At the HSE06 level, the Ta-V compound Ta₄V₅ [P-3m1] (remark: doubtful: it relaxed to a cell whose proportions differ from the given one's by over 8%) shows a unit-cell volume (9 atoms) of 138.7 Å³ and a volume per atom of 15.41 Å³.
At the LDA level, Hf₁₅CaC₈N₈ [Pm] shows a unit-cell volume (Z = 1) of 374.1 Å³.
According to PBE, the bismuth iron oxide BiFeO₃ [Pm-3m] has a unit-cell volume (5 atoms) of 57.18 Å³.
At the PBEsol level, the Sm-Co-Al compound SmCo₂Al₃ [P6/mmm] shows a unit-cell volume of 94.69 Å³, a number of atoms in the cell of 6 and a volume per atom of 15.78 Å³.
At the SevenNet-l3i5 (machine-learned potential) level, the barium ytterbium iron oxide BaYbFe₄O₇ [I-4] shows a unit-cell volume (26 atoms) of 373.4 Å³.
According to r2SCAN+rVV10, GdO₃H₃ [R3c] has a unit-cell volume (hexagonal axes) of 456.1 Å³ and a number of formula units Z of 6.
According to PET-OMat-S (machine-learned potential), PtRuNi2Ge4 [Pm] has a unit-cell volume of 120.2 Å³ and a number of atoms in the cell of 8.
At the PET-OMAD-S (machine-learned potential) level, the cesium rhodium selenide CsRhSe₂ [R3m] shows a unit-cell volume (hexagonal axes) of 294.0 Å³ and a number of atoms in the cell of 12.
At the r²SCAN level, the lithium radium zinc oxide Li₂RaZn₂O₄ [C2/m] shows a unit-cell volume of 222.8 Å³ and a number of atoms in the cell of 18.
According to r2SCAN+rVV10, SiPF7 [P213] has a unit-cell volume (36 atoms) of 519.8 Å³ and a volume per atom of 14.44 Å³.
At the r2SCAN-L level, the platinum palladium silicide PtPdSi [P4/nmm] shows a unit-cell volume of 89.13 Å³ and a number of formula units Z of 2.
At the LDA level, the strontium niobium lead oxide Sr₂NbPbO₆ [P4/mmm] shows a unit-cell volume (Z = 1) of 143.7 Å³ and a volume per atom of 14.37 Å³.